Ba₃Np₂N₆ [I4/mmm]
functional: DFT (r2SCAN)
net spin moment with SOC: 0.31 μB per formula unit

ZnCr2PaO8 [F222]
functional: r2SCAN+U
net spin moment with SOC: 3.00 μB per formula unit

La8Sn5Te [I-4]
functional: DFT (r2SCAN)
net spin moment with SOC: 1.68 μB per formula unit

La₅Pt₂Sb [I4/mcm]
functional: DFT (r2SCAN)
net spin moment with SOC: 0.52 μB per formula unit

RbNa₂Pa₂O₇ [I4/mmm]
functional: DFT (r2SCAN)
net spin moment with SOC: 0.00 μB per formula unit

Co3InSn5 [P6/mmm]
functional: DFT (r2SCAN)
net spin moment with SOC: 1.43 μB per formula unit

Ba2LaAu [P4mm]
functional: DFT (r2SCAN)
net spin moment with SOC: 0.62 μB per formula unit

Ni₇Sn [P6̄m2]
functional: DFT (r2SCAN)
net spin moment with SOC: 3.76 μB per formula unit

TaV2O6 [Amm2]
functional: r2SCAN+U
net spin moment with SOC: 3.00 μB per formula unit

Sc5IrBi2 [Pnma]
functional: DFT (r2SCAN)
net spin moment with SOC: 0.88 μB per formula unit

La₆Pt₂AuN [P2₁/c]
functional: DFT (r2SCAN)
net spin moment with SOC: 0.89 μB per formula unit

Ta2V4Co3C3 [C2/c]
functional: DFT (r2SCAN)
net spin moment with SOC: 2.13 μB per formula unit